Calculated properties

| compound | symmetry | case | functional | remark | result |
|---|---|---|---|---|---|
| a-Ga$_{14}$As$_{21}$Se$_{65}$ | - | - | a learned potential | - | specific mass 4.393 g cm⁻³; number density 34.432 atoms/nm³; average coordination 2.570 |
| Ta2GaC MAX phase | P63/mmc | - | DFT-r2SCAN | - | compressive thermal stress along a per unit temperature rise in a fixed cell at 300 K 4.1 MPa/K; temperature derivative of thermal pressure in the b direction at 300 K 4.1 MPa/K; thermal pressure slope ∂P$_{th}$/∂T along c at 300 K 4.2 MPa/K |
| strontium lanthanum gallium germanide (SrLaGaGe) | No. 38 | - | DFT-r2SCAN | - | CIE 1976 lightness 73; a* (CIELAB colour) -1; CIE b* -3; CIELAB chroma C* 3 |
| scandium oxide (Sc$_2$O$_3$) | No. 148 | - | DFT-r2SCAN | - | main component V$_{zz}$ of the EFG tensor at O -1.14 ×10²¹ V/m²; η$_Q$(O) 0.60; magnitude of the O quadrupole coupling constant 0.708 MHz; highest O NQR frequency 0.200 MHz |
| Pd2InTe | P21/c | - | DFT-r2SCAN | - | average QTAIM charge of Pd -0.37 e; average QTAIM charge of In 0.67 e; average QTAIM charge of Te 0.07 e |
| copper indium gallium selenide (Cu$_2$InGaSe$_4$) | No. 82 | - | DFT-r2SCAN | - | heat capacity per unit mass at 300 K 0.306 J/g·K |
| C$_4$H$_9$B$_5$La$_2$O$_{15}$ | No. 9 | - | r²SCAN+rVV10 | - | electron effective mass m$_e$* along the c direction 4.6 m0 |
| P-62m TaN(10-10) on R3m InGaZnO4(11-20) | - | - | r²SCAN+rVV10 | - | minimum interfacial distance 1.97 Å; interface dipole potential step ΔV 0.772 eV |
| cobalt zinc gallium boride (Co$_5$Zn$_2$GaB$_2$) | No. 127 | - | DFT-r2SCAN | - | spectral width of the hyperbolic regime 0.00 eV; ⟨ε$_2$^inter⟩ (800–2500 nm) 30 |
| strontium manganese telluride (SrMn$_2$Te$_3$) | No. 164 | - | LDA (VWN) | not the ground state | net spin moment 1.63 μB/atom |
| zinc beryllium selenide (ZnBe$_2$Se$_3$) | No. 9 | p-type conduction | HSE06 with spin–orbit coupling | - | maximum PF/τ at 600 K with a Seebeck coefficient of at least 100 μV/K in magnitude 24 ×10¹⁰ W/(m K² s) |
| Sr2PtO4 | I41/acd | - | DFT-r2SCAN | - | E$_f$ -2.11 eV atom⁻¹ |
| Sr$_2$ErRuO$_6$ double perovskite | - | - | DFT-r2SCAN | - | averaged Sr self-IFC 98 N/m; averaged Er self-IFC 273 N/m; averaged Ru self-IFC 566 N/m; averaged O self-IFC 178 N/m |
| cesium iridium oxide (CsIrO$_4$) | No. 88 | - | DFT-r2SCAN | - | modulus of rigidity 5 GPa; Young's modulus E 13 GPa |
| NaPbScF6 | P-31c | - | DFT-r2SCAN | - | main component V$_{zz}$ of the EFG tensor at Na 0.47 ×10²¹ V/m²; η$_Q$(Na) 0.00; magnitude of the Na quadrupole coupling constant 1.19 MHz; highest Na NQR frequency 0.597 MHz; main component V$_{zz}$ of the EFG tensor at Pb -0.43 ×10²¹ V/m²; η$_Q$(Pb) 0.00 |
| SrO(100) (Fm-3m) with a SrCO$_3$(101) (Pnma) overlayer | - | - | r²SCAN+rVV10 with HSE06 band edges | - | valence band offset of the film with respect to the substrate -1.46 eV; conduction band offset of the film with respect to the substrate 0.170 eV |